Computed values

Calculations on monoclinic CoGe [C2/m, monoclinic] with DFT-PBEsol yield a unit-cell volume (Z = 8) of 206.3 Å³.

With rigid-ion Morse (force field), we obtain for monoclinic Zn$_2$GeSi$_2$O$_8$ [C2/m, monoclinic] (remark: doubtful: it relaxed to a cell whose proportions differ from the given one's by over 8%) a unit-cell volume (Z = 2) of 266.5 Å³.

Calculations on cubic Ta$_3$NbRh$_{12}$ [Im$\bar{3}$m, cubic] with MACE-MPA-0 (machine-learned potential) yield a unit-cell volume of 476.4 Å³ and a number of formula units Z of 2.

Calculations on hexagonal CSe$_2$ [P6$_3$/mmc, hexagonal] with rev-vdW-DF2 yield a unit-cell volume of 97.31 Å³ and a number of formula units Z of 2.